First-principles data

ordered SrAg2Sn0.5Ge1.5 (P-4m2) by r²SCAN -> unscreened free-carrier plasma energy ħω_p 5.06 eV, lowest unscreened intraband plasma energy over electric-field directions 4.37 eV, lowest-energy plasmon 12.50 eV, localized surface plasmon resonance quality factor −ε1/ε2 at 633 nm 1.0, solar absorptivity of the opaque material 35 %, luminous transmittance T_lum for a 10 nm thin film 56 %
VWFe4 (P-3m1) by r2SCAN + spin-orbit coupling -> V orbital magnetic moment (spin quantization axis along c) -0.069 Bohr magnetons, W orbital magnetic moment (spin quantization axis along c) -0.037 Bohr magnetons, m_orb(V) for M ∥ a -0.095 Bohr magnetons
TaAl7 (Fm-3m) by r²SCAN -> imaginary dielectric function ε2 (interband only) at 0.5 eV 253, imaginary dielectric function ε2 (interband only) at 0.75 eV 195, imaginary dielectric function ε2 (interband only) at 1 eV 71, imaginary dielectric function ε2 (interband only) at 1.25 eV 36, imaginary dielectric function ε2 (interband only) at 1.5 eV 28, imaginary dielectric function ε2 (interband only) at 2 eV 20
RbScCr2O8 (C2/m), n-type carriers by HSE06 + spin-orbit coupling -> maximum S²σ/τ at 300 K 6.2 ×10¹⁰ W/(m K² s), maximum S²σ/τ at 600 K 16 ×10¹⁰ W/(m K² s), maximum S²σ/τ at 900 K 22 ×10¹⁰ W/(m K² s)